Simulation summary

Formula  Symmetry  Case  Functional  Highest power factor over relaxation time (with a coefficient of at least 100 microvolt per K, 300 K) [×10¹⁰ W/(m K² s)]  Highest power factor over relaxation time (with a coefficient of at least 100 microvolt per K, 600 K) [×10¹⁰ W/(m K² s)]
rubidium gold antimonide Rb3Au3Sb2  No. 166  conduction electrons  r2SCAN+SOC  3.2  30